Computed values

Fe2AlO4 (I-4m2) was studied in r²SCAN+U, where its electric field gradient (EFG) Vzz at iron nuclei equals 7.73 ×10²¹ V/m² and its asymmetry parameter η of the Fe EFG tensor equals 0.17.
tetragonal DyTiGe (P4/nmm) was studied in r²SCAN, where its electric field gradient (EFG) Vzz at titanium nuclei equals -0.48 ×10²¹ V/m², its asymmetry parameter η of the Ti EFG tensor equals 0.00, its modulus of the titanium nuclear quadrupole coupling e²Qq/h equals 2.86 MHz, its highest nuclear quadrupole resonance frequency of titanium equals 0.612 MHz, its electric field gradient (EFG) Vzz at germanium nuclei equals 1.43 ×10²¹ V/m² and its asymmetry parameter η of the Ge EFG tensor equals 0.00.
Within r²SCAN, cubic NaBaCrH6 (F-43m) is found to have an electric field gradient (EFG) Vzz at sodium nuclei of 0.00 ×10²¹ V/m², an electric field gradient (EFG) Vzz at barium nuclei of 0.024 ×10²¹ V/m², an asymmetry parameter η of the Ba EFG tensor of 0.00, a modulus of the barium nuclear quadrupole coupling e²Qq/h of 0.137 MHz, a highest nuclear quadrupole resonance frequency of barium of 0.068 MHz and an electric field gradient (EFG) Vzz at chromium nuclei of 0.00 ×10²¹ V/m².
RbTlWBr6 (P-31c) was studied in r²SCAN+U+rVV10, where its electric field gradient (EFG) Vzz at rubidium nuclei equals 1.56 ×10²¹ V/m², its asymmetry parameter η of the Rb EFG tensor equals 0.00, its modulus of the rubidium nuclear quadrupole coupling e²Qq/h equals 5.03 MHz, its highest nuclear quadrupole resonance frequency of rubidium equals 2.51 MHz, its electric field gradient (EFG) Vzz at thallium nuclei equals 7.69 ×10²¹ V/m² and its asymmetry parameter η of the Tl EFG tensor equals 0.00.
Within r²SCAN, CaIn2 (P63/mmc) is found to have an electric field gradient (EFG) Vzz at calcium nuclei of 0.01 ×10²¹ V/m², an electric field gradient (EFG) Vzz at indium nuclei of 4.60 ×10²¹ V/m², an asymmetry parameter η of the In EFG tensor of 0.00, a modulus of the indium nuclear quadrupole coupling e²Qq/h of 85.9 MHz and a highest nuclear quadrupole resonance frequency of indium of 14.3 MHz.
monoclinic Hf2TiNi2Rh2As4 (Pm) was studied in r²SCAN, where its electric field gradient (EFG) Vzz at titanium nuclei equals -2.75 ×10²¹ V/m², its asymmetry parameter η of the Ti EFG tensor equals 0.13, its modulus of the titanium nuclear quadrupole coupling e²Qq/h equals 16.4 MHz and its highest nuclear quadrupole resonance frequency of titanium equals 3.51 MHz.
orthorhombic Sr2InSnSe5 (Cmc2_1) was studied in r²SCAN+rVV10, where its electric field gradient (EFG) Vzz at indium nuclei equals 8.48 ×10²¹ V/m², its asymmetry parameter η of the In EFG tensor equals 0.73, its modulus of the indium nuclear quadrupole coupling e²Qq/h equals 158 MHz, its highest nuclear quadrupole resonance frequency of indium equals 25.2 MHz, its electric field gradient (EFG) Vzz at tin nuclei equals -5.19 ×10²¹ V/m² and its asymmetry parameter η of the Sn EFG tensor equals 0.33.
Within r²SCAN, monoclinic La6Cu2C (P2_1/c) is found to have an electric field gradient (EFG) Vzz at copper nuclei of 3.61 ×10²¹ V/m², an asymmetry parameter η of the Cu EFG tensor of 0.31, a modulus of the copper nuclear quadrupole coupling e²Qq/h of 19.2 MHz, a highest nuclear quadrupole resonance frequency of copper of 9.74 MHz, an electric field gradient (EFG) Vzz at carbon nuclei of 0.30 ×10²¹ V/m² and an asymmetry parameter η of the C EFG tensor of 0.87.